DFT results

compound & space group & functional & result \\
\hline
Cs2Hg3Ti2S8 & P-1 & r²SCAN & cell volume V (15 atoms) 434.3 Å³ \\
lead bismuth oxyiodide & I4mm & HSE & cell volume (Z = 2) 225.9 Å³; volume per atom 22.59 Å³ \\
In$_6$AsSb$_5$ & P-4m2 & GGA-PBE & unit cell volume (12 atoms) 423.7 Å³ \\
Ge$_2$Sb$_2$S$_5$ & Cm & PET-OMat-S (machine-learned potential) & volume of the unit cell (Z = 2) 438.4 Å³ \\
Pr$_2$Rh$_3$Ge & R-3m & r2SCAN+rVV10 & conventional cell volume (hexagonal axes) 333.7 Å³; number of atoms in the cell 18; volume per atom 18.54 Å³ \\
Rb$_4$PdPtC$_4$ & C2/m & PET-OMat-S (machine-learned potential) & cell volume 544.8 Å³; number of atoms in the cell 20 \\
gallia & Pnma & SevenNet-0+D3(BJ) (machine-learned potential) & unit-cell volume (20 atoms) 230.8 Å³ \\
Ta$_2$NbN$_3$ & P-6 & PET-OMat-S (machine-learned potential) & unit cell volume (Z = 1) 69.87 Å³ \\
Ti$_3$W$_3$Al$_2$ & R32 & GGA-PBE & volume of the conventional unit cell (hexagonal axes) 385.2 Å³; number of formula units Z 3; volume per atom 16.05 Å³ \\
Al$_4$AsBi$_3$ & Pmm2 & HSE & conventional cell volume (Z = 1) 235.7 Å³ \\
platinum monoboride & I4/mmm & PET-OMat-S (machine-learned potential) & conventional cell volume 111.7 Å³; number of atoms in the cell 8 \\
Ba2PdO3 & Immm & r2SCAN+rVV10 & unit-cell volume (Z = 2) 207.0 Å³; volume per atom 17.25 Å³ \\
In$_4$P$_2$AsSb & P3m1 & GFN1-xTB (tight binding) & unit cell volume 229.0 Å³; number of formula units Z 1 \\
Mn$_2$SnTe$_4$ & Pnma & r2SCAN+rVV10 & cell volume V (Z = 4) 849.0 Å³ \\
cubic double perovskite La$_2$MnCoO$_6$ & - & GGA-PBE & volume of the unit cell 465.9 Å³; number of formula units Z 4; volume per atom 11.65 Å³ \\
RbAlTaO3F3 & I212121 & r²SCAN & cell volume 521.6 Å³; number of formula units Z 4 \\
Ba2ScPuO6 & Fm-3m & r²SCAN & conventional cell volume 607.6 Å³; number of formula units Z 4; volume per atom 15.19 Å³ \\
pyrite-type zinc diselenide & - & r²SCAN & cell volume V 250.9 Å³; number of formula units Z 4 \\
RuOsB$_4$ & P-6m2 & r²SCAN & cell volume V 53.88 Å³; number of atoms in the cell 6 \\
KZn4(BO3)3 & P2/c & revTPSS & cell volume V 444.7 Å³; number of atoms in the cell 34; volume per atom 13.08 Å³ \\
defect chalcopyrite CdAl2S4 & I-4 & GGA-PBE & unit cell volume (Z = 2) 325.6 Å³ \\
NiIn$_2$ & I4/mcm & DFT-LDA & volume of the unit cell 209.8 Å³; number of atoms in the cell 12; volume per atom 17.49 Å³ \\
BaPd & R-3m & r²SCAN & conventional cell volume (hexagonal axes) 464.9 Å³; number of formula units Z 6 \\
RbNaTl$_2$BrCl$_3$ & Pm & GGA-PBEsol & volume of the unit cell 254.3 Å³; number of atoms in the cell 8 \\
SrGa4O7 & C2/c & r2SCAN+D3(BJ)-ATM & unit cell volume 678.4 Å³; number of formula units Z 4 \\
FrKAg$_2$Te$_2$ & P-3m1 & HSE & volume of the conventional unit cell 215.7 Å³; number of formula units Z 1 \\
In$_6$GaPAs$_6$ & R3m & PET-OMAD-S (machine-learned potential) & cell volume (hexagonal axes, 42 atoms) 1137 Å³; volume per atom 27.08 Å³ \\
Ca$_8$H & Fm-3m & r²SCAN & unit-cell volume 1331 Å³; number of formula units Z 4 \\
TaCuGa$_2$ & P4/mmm & r2SCAN-L & cell volume 58.72 Å³; number of atoms in the cell 4 \\
W$_2$IrNi & Pmmm & GGA-PBEsol & unit cell volume (Z = 1) 55.69 Å³ \\
In$_4$As$_3$Se & Pm-3m & r2SCAN+rVV10 & unit-cell volume 183.6 Å³; number of atoms in the cell 8; volume per atom 22.95 Å³ \\
MgZnO2 & R-3m & PBE+D3(BJ) & cell volume V (hexagonal axes) 116.0 Å³; number of formula units Z 3 \\